First-principles data

Q: What does r2SCAN+rVV10 give for triclinic C18H12Fe2O7S [P-1]?
A: The E above hull is 300 meV per atom, the cohesive energy (E_coh) is 5.28 eV atom⁻¹ and the ρ is 1.87 g/cc.